Computed values

With HSE06 hybrid DFT, we obtain for the magnesium mercury sulfide MgHgS2 [Pmc2_1] a volume of the conventional unit cell of 194.2 Å³, a number of formula units Z of 2 and a volume per atom of 24.27 Å³.

Calculations on Ta4Cu intermetallic [I4/m] with GGA-PBEsol yield a unit cell volume of 166.7 Å³ and a number of formula units Z of 2.

With EAM (force field), we obtain for PtCu3 intermetallic [P6_3/mmc] a unit cell volume of 94.54 Å³ and a number of atoms in the cell of 8.

Calculations on Au7Co intermetallic [Fm-3m] with HISS (remark: not the ground state) yield a volume of the conventional unit cell (Z = 4) of 546.4 Å³ and a volume per atom of 17.08 Å³.

Calculations on B2NP [R3m] with GGA-PBE yield a conventional cell volume (hexagonal axes) of 106.4 Å³ and a number of atoms in the cell of 12.

With r2SCAN meta-GGA, we obtain for the copper iron selenide CuFeSe2 [P-42m] a cell volume V of 166.6 Å³ and a number of atoms in the cell of 8.

Calculations on Ca4Cu3Be5 intermetallic [P-6m2] with r2SCAN meta-GGA yield a conventional cell volume of 197.3 Å³ and a number of formula units Z of 1.

With DFT-LDA, we obtain for cubic BiK3 [Fm-3m] a cell volume (Z = 4) of 571.6 Å³.